First-principles data

crystal & space group & case & method & remark & result & lab value \\
\hline
F-43m YNiSb(110)/Pm-3m SrTiO$_{3}$(110) & - & - & r²SCAN+rVV10 with HSE06 band edges & - & valence band offset of YNiSb with respect to SrTiO$_{3}$ 3.15 eV; conduction band offset of YNiSb with respect to SrTiO$_{3}$ 0.213 eV & - \\
film of P4/mmm FePt(101) on C2/c Lu$_{2}$SiO$_{5}$(11-1) & - & - & r²SCAN+rVV10 with HSE06 band edges & this method failed a lab check: a barrier's change between two metals on one substrate & E$_{c}$ − E$_{F}$ at the interface 2.81 eV; E$_{F}$ − E$_{v}$ at the interface 3.70 eV & - \\
Ta$_{2}$FeB$_{2}$ & P4/mbm & - & r²SCAN & - & E$_{form}$ -0.72 eV per atom & - \\
Sr2VN3 & C2/c & Si on N's site, site 8f at 0.22 0.34 0.37 & r²SCAN with HSE06 band edges & - & triple donor level (+2/+3) above E$_{v}$ 0.78 eV; triple donor level (+2/+3) below E$_{c}$ 1.76 eV; double donor level (+1/+2) above E$_{v}$ 1.07 eV; double donor level (+1/+2) below E$_{c}$ 1.47 eV; transition level (-1/+1) above E$_{v}$ 1.84 eV; transition level (-1/+1) below E$_{c}$ 0.70 eV & - \\
Na2Li2ZrO4 & C2/m & - & GGA-PBEsol & - & bulk elastic modulus 71 GPa & - \\
RbKAuSb & Ama2 & - & HSE06 & - & calculated electronic band gap 1.59 eV & - \\
Si$_{2}$(CN$_{2}$)N$_{2}$ & Aea2 & $\mathrm{O_{N}}$, crystallographic site 8b, atomic coordinates (0.03, 0.09, 0.06) & r²SCAN with HSE06 band edges & - & ZPL (e⁻ capture at q = +1) 3.09 eV; classical barrier for nonradiative electron capture in the +1 charge state 0.02 eV & - \\
Gd$_{4}$ON$_{3}$ & Cmmm & - & r²SCAN & - & E$_{form}$ -2.16 eV per atom & - \\
Rh$_{2}$Al$_{5}$ & P6$_{3}$/mmc & - & r²SCAN & - & rms vibrational amplitude of rhodium in the c direction at 298 K 0.060 Å; rms displacement of Rh perpendicular to c at 298 K 0.063 Å; rms vibrational amplitude of aluminum in the c direction at 298 K 0.088 Å; rms displacement of Al perpendicular to c at 298 K 0.079 Å & - \\
HfZrSbP & P-3m1 & - & r²SCAN & - & atomic volume 20.9 Å³ per atom & - \\
Na$_{2}$H$_{2}$S & C2/c & - & PET-MAD-S 1.6 (machine-learned potential) & - & atomic volume 14.5 Å³ per atom & - \\
C$_{12}$H$_{14}$I$_{2}$N$_{2}$O$_{8}$ & P-1 & - & r²SCAN+rVV10 & - & electron effective mass at 10° from the a axis 2.2 m0; effective electron mass at 13° to the ab-plane normal 3.7 m0; effective electron mass at 4° to the b* axis 16 m0 & - \\
Y$_{2}$Ag$_{6}$Al & P-3m1 & - & r²SCAN & - & unscreened Drude ħω_p 4.40 eV; lowest principal unscreened plasma frequency 4.02 eV; first (lowest) plasmon energy 9.77 eV; localized surface plasmon resonance quality factor −ε$_{1}$/ε$_{2}$ at 633 nm 1.5; opaque-surface solar absorptance α$_{sol}$ 26 %; visible transmittance T$_{vis}$ at a film thickness of 10 nm 39 % & - \\
LiNbO3-type zinc metastannate & - & +2% equibiaxial strain in (11-20) & EV93 & - & calculated smallest direct gap 1.494 eV & unstrained ZnSnO3 (R3c): band gap 3.4 eV \\
Y$_{2}$AsSe & I4$_{1}$/amd & - & r²SCAN & metallic, and in good metals electrons carry most of the heat & Pugh's ductility index (B/G) 1.53; P-wave velocity V$_{P}$ 5.21 km s⁻¹; transverse elastic wave velocity v$_{t}$ 3.08 km s⁻¹; average acoustic velocity 3.41 km s⁻¹; Debye temp. 351 K; theoretical minimum κ$_{L}$ 0.75 W m-1 K-1 & - \\
Mg$_{3}$FeO$_{4}$ & C2/m & - & r²SCAN+U & - & highest spin moment in any atom-centred sphere 3.42 μ_B & - \\